DFT results

With r²SCAN, we obtain for CaAg4Ga (F-43m) an unscreened plasma energy of the conduction electrons of 5.35 eV, a lowest-energy plasmon of 9.23 eV, a −Re(ε)/Im(ε) at a wavelength of 633 nm of 0.73, an opaque-surface solar absorptance α_sol of 30 %, a fraction of daylight transmitted by a 10-nm-thick film of 25 % and an average interband dielectric loss factor ε″ over the 800–2500 nm band of 30.